Calculated properties

At the r²SCAN level, Ca3Np2PuN6 (space group C2/m, No. 12) shows a ħω_p of 1.46 eV, a r.m.s. Fermi speed of 2.07 ×10⁵ m/s, a ρ·λ of 53.3 ×10⁻¹⁶ Ω m², a minimum plasma energy ħω_p of 0.69 eV, an ω_p,max of 1.95 eV and an electrical resistivity times electron mean free path (ρ·λ) for transport along the best axis of 29.8 ×10⁻¹⁶ Ω m².

At the r²SCAN level, HgPtTeO6 (space group P-31c) shows an E(VB) − E(VB−1) of 0.00 eV.

According to r²SCAN, SmPS4 (space group I4_1/acd, No. 142) (temp. 600 K) has a phononic part of the thermal conductivity of 1.1 W/(m K), a monoisotopic lattice thermal conductivity of 1.1 W/(m K), a polycrystalline lattice thermal conductivity (100 nm grain size) of 0.82 W/(m K), a lattice thermal diffusivity (D_lat) of 0.63 mm²/s, a ρc_v of 1.68 MJ/(m³ K) and an anharmonic phonon linewidth as a percentage of phonon frequency (weighted by heat capacity) of 5.7.

According to r²SCAN, CdS2O7 (space group P2_1/c, No. 14) has a single-crystal elastic constant C46 of 8.5 GPa.

At the r2SCAN+U+rVV10 level, MnGaCl5 (space group C2/c, No. 15) shows an E above hull of 49 meV/atom and a density ρ of 2.76 g/cc.

According to r²SCAN, VRuRh6 (space group P4/mmm, No. 123) has a ħω_p of 5.73 eV, a r.m.s. Fermi speed of 4.41 ×10⁵ m/s, a ρ·λ of 7.27 ×10⁻¹⁶ Ω m², a minimum plasma energy ħω_p of 5.44 eV, an ω_p,max of 5.87 eV and an electrical resistivity times electron mean free path (ρ·λ) for transport along the best axis of 7.07 ×10⁻¹⁶ Ω m².

According to r²SCAN, Mg6Pt2Sn (space group Immm, No. 71) has a CIE L* of 89, a CIELAB a* of -1, a b* coordinate in CIELAB colour space of 6 and a CIE 1976 a,b chroma of 7.

At the r2SCAN with HSE06 band edges level, the H_{i} defect in LiVO2(TeO3) (space group P2_12_12_1, No. 19) shows a (1+/0) CTL above the VBM of 2.02 eV and a donor ionization energy (1+/0) of 2.00 eV.

According to r2SCAN+rVV10, rock-salt YbTe has a heat of formation of -1.84 eV/atom.

According to r2SCAN+rVV10, ordered Rb1.5K1.5Bi (space group P3m1, No. 156) has a m*_DOS (electrons) of 0.10 m_0, an electron effective density of states (Nc) at 300 K of 8.4e+17 per cm³, an energy separation to the next conduction band of 1.90 eV, an effective hole mass of 3.4 m_0, a DOS effective mass m*_DOS (holes) of 8.8 m_0 and an effective density of states for holes at T = 300 K of 6.6e+20 per cm³.

According to r²SCAN, PdSeO3 (space group Pnma, No. 62) (temp. 300 K) has a cubic-to-harmonic force ratio in percent at classical thermal displacements of 16, a percentage of the inverse lifetime of heat-carrying phonons due to four-phonon collisions of 14 and a Wigner coherence term as a percentage of total κ_L of 4.

According to GGA-PBEsol, SrCu2O2 (space group I4_1/amd, No. 141) (uniaxially strained by +0.8% along [110]) has a lowest optical-branch frequency at the BZ center (negative for an imaginary mode) of 51.43 1/cm, an average ε_∞ of 6.262 and a mean long-wavelength refractive index of 2.502.

According to r²SCAN, RbBrF (space group I4/mmm, No. 139) has an electron band mass of 1.25 m_0.

According to r²SCAN, Sr3Sc2(SeO3)6 (space group R-3c, No. 167) has a modulus of elasticity in shear of 25.7 GPa, an elastic modulus of 65.4 GPa, a Poisson's ratio of 0.27, a density ρ of 4.00 g/cc, a hydrostatic bulk modulus of 44.9 GPa and a universal anisotropy of 1.1.

At the r2SCAN+rVV10 level, the AlInAs2 (100) [P-4m2] [zincblende (110)]/InGaAs2 (112) [P-4m2] [zincblende (110)] heterojunction, lattice match 3 (remark: not checked against measurements) shows a band offset VBM(film) − VBM(substrate) of -0.23 eV and a band offset CBM(film) − CBM(substrate) of 0.66 eV.

According to r²SCAN, Ca3RhAg (space group Fmmm, No. 69) has an unscreened Drude plasma frequency ħω_p of 3.57 eV, a minimum Drude plasma frequency over polarization directions of 3.30 eV, a lowest plasmon energy ħω_pl of 8.45 eV, a negative of the ratio of the real to the imaginary part of the permittivity at 633 nm of 0.58, a solar-weighted absorptance of an optically thick sample of 39 % and a visible light transmission (VLT) through a 10 nm film of 40 %.